* ordered Sn0.5Ge0.5 [No. 38]: DFT (r2SCAN) longest Sn bond length in the first coordination shell 3.508 angstrom